Simulation summary

We ran r2SCAN meta-GGA on Ga1 H2 O10 P3 (space group No. 14) and found that its energy of formation is -2.08 eV per atom. When Ag6 Sr1 Y5 (space group No. 65) is calculated with r2SCAN meta-GGA, the colour CIELAB (L*) is 68, the colour CIELAB (a*) is 11, the colour CIELAB (b*) is 3 and the colour CIELAB (C*) is 12. When holes in N1 P1 Sr2 Zn1 (space group No. 11) is calculated with HSE06+SOC, the highest power factor over relaxation time (300 K) is 9.2 ×10¹⁰ W/(m K² s), the highest power factor over relaxation time (600 K) is 22 ×10¹⁰ W/(m K² s) and the highest power factor over relaxation time (900 K) is 32 ×10¹⁰ W/(m K² s). We ran r2SCAN+rVV10 on Ge1 S2 Se2 Sr2 (space group No. 11) and found that its rms displacement along one axis at 298 K (Sr) is 0.124 Å, its rms displacement along one axis at 298 K (Ge) is 0.099 Å, its rms displacement along one axis at 298 K (Se) is 0.143 Å and its rms displacement along one axis at 298 K (S) is 0.111 Å.